Task: estimate the MACE-MPA-0 (machine-learned potential) result for CrInF$_{5}$ (space group Immm).
Answer: conventional cell volume (14 atoms) 224.3 Å³ and volume per atom 16.02 Å³

Q: What does r²SCAN+D3(BJ) give for InGaSe3 (space group Cmc21)?
A: The conventional cell volume is 512.4 Å³ and the number of formula units Z is 4.

Task: estimate the PET-OMat-S (machine-learned potential) result for carborundum (SiC) (space group Cm).
Answer: conventional cell volume 274.3 Å³ and number of atoms in the cell 24

Task: estimate the DFT-PBE result for RbSrBr$_{2}$I (space group P4/mmm) (remark: doubtful).
Answer: conventional cell volume 232.7 Å³ and number of formula units Z 1

Task: estimate the DFT-HSE06 result for Cd$_{4}$STe$_{3}$ (space group Cm).
Answer: conventional cell volume 522.0 Å³ and number of formula units Z 2

Task: estimate the r²SCAN+rVV10 result for C$_{10}$H$_{14}$B$_{2}$Cl$_{4}$N$_{2}$O$_{4}$Pt (space group P$\bar{1}$).
Answer: conventional cell volume (37 atoms) 409.6 Å³

Task: estimate the DFT-r2SCAN result for Cu2V6O15 (space group P-1).
Answer: conventional cell volume (Z = 1) 265.4 Å³

Task: estimate the r²SCAN+U result for K$_{2}$BaV$_{3}$F$_{12}$ (space group C2/m).
Answer: conventional cell volume (Z = 2) 580.7 Å³ and volume per atom 16.13 Å³